DFT results

Compound	Symmetry	System	Method	Remark	Result
triclinic InCeSiS4	No. 2	-	r2SCAN+rVV10	-	electrons per atom (filled shells, Ce 5d) 1.7; electrons per atom (filled shells, Ce 4f) 1.2; band centre from the valence band top (filled shells, Ce 4f) -0.25 eV; electrons per atom (filled shells, In 5s) 1.9; band centre from the valence band top (filled shells, In 5s) -3.14 eV; electrons per atom (filled shells, In 5p) 0.8
monoclinic RuBiSe	No. 14	at a temperature of 600 K	r2SCAN	-	lattice thermal conductivity 5.5 W/(m K); isotopically pure lattice thermal conductivity 5.5 W/(m K); lattice thermal conductivity in 100 nm grains 3.2 W/(m K); lattice thermal diffusivity 2.9 mm²/s; isochoric heat capacity 1.92 MJ/(m³ K); heat capacity weighted anharmonic linewidth percent of frequency 0.97
orthorhombic Ga3PtLa2	No. 25	-	r2SCAN	-	states at the Fermi level per eV per atom of its element (La 5d) 1.02; states at the Fermi level per eV per atom of its element (La 4f) 0.11; states at the Fermi level per eV per atom of its element (Pt 5d) 0.34; states at the Fermi level per eV per atom of its element (Ga 4s) 0.026; states at the Fermi level per eV per atom of its element (Ga 4p) 0.64
monoclinic TcRb2Cl4F2	No. 12	-	r2SCAN+rVV10	-	electrons per atom (filled shells, Rb 4p) 6.0; band centre from the valence band top (filled shells, Rb 4p) -9.21 eV; electrons per atom (filled shells, Tc 4d) 4.9; band centre from the valence band top (filled shells, Tc 4d) -3.01 eV; electrons per atom (filled shells, Cl 3p) 5.5; band centre from the valence band top (filled shells, Cl 3p) -2.26 eV
SrLaPSe	R3m	-	PBEsol	doubtful	static permittivity 20.2
tetragonal MoTa3	No. 123	-	vdW-DF3-opt1	-	density of states within about 0.4 eV of the Fermi level 1.112 states/eV per atom
tetragonal In3RuFe2	No. 123	-	PBEsol	-	lowest optical phonon at the zone centre (negative if imaginary) 77.06 cm⁻¹
trigonal BPH4	No. 144	-	the Bethe-Salpeter equation (on r2SCAN's bands)	-	binding energy of the lowest singlet exciton by the Bethe-Salpeter equation 1.451 eV; height of the first bright exciton above the lowest singlet 0.000 meV; separation of the lowest singlet from the first that isn't dark 0.000 meV; total oscillator strength of the first bright exciton 2.96 per nm³; best-polarised oscillator strength of the first bright exciton 8.9 per nm³; height of the lowest singlet exciton above the lowest triplet 401.6 meV
tetragonal Al2Ru	No. 139	point defect As_Al, site fraction 1/18	PBEsol	doubtful: the moment doesn't fit the electron count, so bands are partly filled on this k-mesh	net spin moment of the cell 0.814 μB; largest spin moment on one atom 0.098 μB
rhombohedral Cr2BiAcO6	No. 146	-	r2SCAN+U	-	mean electron mass 0.49 m_e
trigonal MgCa2S3	No. 164	-	r2SCAN	-	energy of formation -2.19 eV/atom
BaAgGa	P213	-	r2SCAN	-	energy of formation -0.39 eV/atom
AgSbO3	F-43m	temperature: 300	r2SCAN	-	lattice thermal conductivity along c at 300 K by the Boltzmann equation in r2SCAN 1.57 W/(m K)
RaTe3	P-421m	-	HSE06	-	calculated band gap 1.60 eV
hexagonal Co (0001)/CaCu5-type YCo5 (0001) interface	-	-	r2SCAN+rVV10	-	work of separation 4.80 J/m²; shortest distance across 2.41 Å; contact potential 0.585 eV
monoclinic W2Ta3	No. 12	-	BEEF-vdW	-	density of states within about 0.2 eV of the Fermi level 0.876 states/eV per atom